DFT results

formula	space group	functional	result
Au3Ag	I4/mmm, No. 139	optB86b-vdW	volume of the conventional unit cell (Z = 2) 138.9 Å³
Si3CGe2	P3m1	LDA	volume of the conventional unit cell (6 atoms) 102.4 Å³
In2GeTe	P-4m2, No. 115	PBEsol	volume of the conventional unit cell (4 atoms) 128.9 Å³; volume per atom 32.22 Å³
Ti2CS	P63/mmc	RPBE	volume of the conventional unit cell 102.2 Å³; number of atoms in the cell 8